Simulation summary

We ran r²SCAN+DMFT at 600 K with a fixed double counting, paramagnetic on Fe₃Nb₄Ge (Im-3m) (double counting: fixed, bands: r2scan, kelvin: 600) and found that its paramagnet's gap by DMFT is 0.0 eV, its paramagnet's largest lasting local moment along one axis by DMFT is 1.60 μB and its largest instantaneous local moment along one axis by DMFT is 2.14 μB.
We ran PBEsol+DMFT at 600 K with a fixed double counting, paramagnetic on MnRe₂B (Cmcm) (double counting: fixed, kelvin: 600) and found that its paramagnet's gap by DMFT is 0.0 eV, its mass enhancement by DMFT is 1.50, its electronic heat capacity coefficient γ by DMFT, per formula unit is 10.0 mJ/(mol K²), its paramagnet's largest lasting local moment along one axis by DMFT is 0.70 μB and its largest instantaneous local moment along one axis by DMFT is 2.11 μB.
When Mn2Al3 (I4/mmm) (double counting: fixed, bands: r2scan, kelvin: 600) is calculated with r²SCAN+DMFT at 600 K with a fixed double counting, paramagnetic, the paramagnet's gap by DMFT is 0.0 eV, the paramagnet's largest lasting local moment along one axis by DMFT is 2.30 μB and the largest instantaneous local moment along one axis by DMFT is 2.78 μB. In experiments on Mn2Al3 (phase not stated), the band gap is 0 eV (metallic, no gap).
We ran r²SCAN+DMFT at 600 K with U = 6 eV and a fixed double counting, paramagnetic on AgCu₂Mn (Fm-3m) (u: 6.0, double counting: fixed, bands: r2scan, kelvin: 600) and found that its paramagnet's gap by DMFT is 0.0 eV, its paramagnet's largest lasting local moment along one axis by DMFT is 3.62 μB and its largest instantaneous local moment along one axis by DMFT is 3.73 μB.